Simulation summary

We ran PET-OMAD-S (machine-learned potential) on InBAs2 (space group R3m, #160) and found that its cell volume V (hexagonal axes, 12 atoms) is 244.1 Å³.
When Ag4Cr3AlO8 (space group C2/m, #12) is calculated with PBE+U, the cell volume V (Z = 2) is 372.5 Å³.